First-principles data

TlCsGeBr<sub>2</sub>Cl<sub>2</sub> in I4mm, #107 by r2SCAN+rVV10 → m<sub>h</sub>* (ab plane) 0.15 m_0
C15 Ir<sub>2</sub>Ho by r²SCAN → energy of the highest-frequency phonon mode 28 meV
SnPd<sub>2</sub>Sc<sub>2</sub> in R-3m, #166 by r²SCAN → Re ε<sub>r</sub> at 633 nm wavelength 2.5, imaginary part of the dielectric function at 633 nm 23
Ir<sub>9</sub>Ru<sub>2</sub>Fe in P4/mmm, #123 by r²SCAN → elastic stiffness C11 577 GPa, elastic stiffness C12 240 GPa, elastic stiffness C13 228 GPa, elastic stiffness C33 562 GPa, elastic stiffness C44 258 GPa, elastic stiffness C66 265 GPa
C28H32N6 in P-1 by r2SCAN+rVV10 → ΔE<sub>f</sub> -0.02 eV/atom
Ga24SnSi5O48 in P2/m by r2SCANh → ΔE<sub>f</sub> -2.23 eV/atom
Y3As2Te in I4/mmm by r²SCAN → bulk modulus B<sub>0</sub> 76 GPa
PbFe12O19 in P63/mmc by r²SCAN → ΔE<sub>f</sub> -1.65 eV/atom
Ge4S3Te in Amm2 by r²SCAN → density 4.704 g/cc, average nearest-neighbor distance ⟨d<sub>NN</sub>⟩ 2.541 Å, a 3.806 Å, unit cell dimension b 11.24 Å, mean bond length between the Ge site and its 6 nearest neighbours 2.861 Å
Sc4Ru7Ge6 in Im-3m, (211) surface by r²SCAN → E<sub>vac</sub> − E<sub>F</sub> 4.10 eV
IrRu4Ag in P3m1 by r²SCAN → density 13.71 g/cc, average nearest-neighbor distance ⟨d<sub>NN</sub>⟩ 2.634 Å, a 2.717 Å, lattice constant c 13.34 Å, mean bond length between the Ru site and its 12 nearest neighbours 2.689 Å
Mg<sub>2</sub>CdSe<sub>2</sub>Te in Cmc2<sub>1</sub>, #36 by PET-OMAD-S+D3(BJ) (machine-learned potential) → average volume per atom 27.8 Å³ per atom